[r²SCAN] triclinic SrZr(PO4)2 (P-1): shear modulus = 47 GPa, Young's modulus = 116 GPa
[r²SCAN] NbW3Be8 (P3m1): reflectance (450 nm) = 53 %, reflectance (550 nm) = 56 %, reflectance (633 nm) = 58 %, reflectance (650 nm) = 58 %
[r²SCAN+U] fluorite-type MnF2: net magnetic moment = 0.00 μB per atom
[r²SCAN] orthorhombic CaMgO2 (Pmmn): electron density of states mass = 1.6 m_e, effective density of conduction states at 300 K = 5.1e+19 per cm³, distance to the next conduction band = 0.00 eV, hole mass = 1.6 m_e, hole density of states mass = 2.1 m_e, effective density of valence states at 300 K = 7.5e+19 per cm³
[r²SCAN with HSE06's shift] Ge-Sb-Te glass (32 at.% Sb and 32 at.% Te, balance Ge) (remark: a learned potential made the glass; this method failed a lab check: Tauc gap, between like materials): calculated Tauc gap = 0.239 eV
[r²SCAN0+SOC] tetragonal NaGaS2 (I-42d), lattice parameters set to AgGaS2 values: calculated band gap = 5.31 eV
[r²SCAN+rVV10] Pt(100) (Fm-3m)/ZnAl2Te4(100) (I-4) interface (remark: this method failed a lab check: work of separation): work of separation = 2.48 J/m²
[r²SCAN+U+rVV10] rhombohedral MgNi3F8 (R-3m): Curie Weiss temperature = 6.5 K
[r²SCAN+U] Ni(O2)F (C2221) (remark: metallic, and in good metals electrons carry most of the heat): bulk over shear modulus = 2.08, longitudinal sound speed = 5.82 km/s, transverse sound speed = 3.15 km/s, mean sound speed = 3.52 km/s, Debye temperature = 487 K, minimum lattice thermal conductivity = 1.5 W/(m K)
[PBEsol] rhombohedral HfZrMoN2 (R3m): lowest optical phonon at the zone centre (negative if imaginary) = 84.85 cm⁻¹, resistivity from phonons at 300 K (in the basal plane) = 50.22 μΩ cm, resistivity from phonons at 300 K (along c) = 33.47 μΩ cm, electron-phonon coupling constant λ = 0.879, electrons' mean free path at 300 K = 2.869 nm
[LDA] monoclinic La4PdCu3 (Pm): volume = 22.9 Å³ per atom
[r²SCAN] orthorhombic HoPS (Pnma), temperature: 600 K: lattice thermal conductivity = 3.1 W/(m K), isotopically pure lattice thermal conductivity = 3.1 W/(m K), lattice thermal conductivity in 100 nm grains = 2.6 W/(m K), lattice thermal diffusivity = 1.5 mm²/s, isochoric heat capacity = 2.06 MJ/(m³ K), heat capacity weighted anharmonic linewidth percent of frequency = 2.0
[r²SCAN] orthorhombic YRh2Bi2 (Pmmn): plasma frequency = 3.71 eV, rms Fermi velocity = 4.80 ×10⁵ m/s, resistivity times mean free path = 18.8 ×10⁻¹⁶ Ω m², lowest plasma frequency = 2.36 eV, highest plasma frequency = 4.50 eV, resistivity times mean free path along best axis = 13.0 ×10⁻¹⁶ Ω m²
[LDA] monoclinic Ti2NbV2Fe (C2/m), under biaxial strain of -4.5% in the (100) plane, other dimensions fixed (remark: doubtful: the average over energy may be far from the value at the Fermi level itself, and can even change the other way): density of states within about 0.2 eV of the Fermi level = 0.833 states/eV per atom
[r²SCAN] triclinic Ca5V3O12F (P-1): rms displacement along one axis at 0 K (Ca) = 0.050 Å, rms displacement along one axis at 0 K (V) = 0.039 Å, rms displacement along one axis at 0 K (O) = 0.064 Å, rms displacement along one axis at 0 K (F) = 0.070 Å
[r²SCAN] omega-Hf, temperature: 300 K (remark: metallic, and in good metals electrons carry most of the heat; the lattice part leaves out scattering by electrons, so may be too high): electronic thermal conductivity by Wiedemann Franz at 300 K = 20 W/(m K), lattice thermal conductivity (a) = 6.6 W/(m K), lattice thermal conductivity (b) = 6.6 W/(m K), lattice thermal conductivity (c) = 16 W/(m K) [experiment: Hf (P63/mmc): thermal conductivity 22.9 W/(m K), thermal conductivity 23 W/(m K) (total, at twice the Debye temperature)]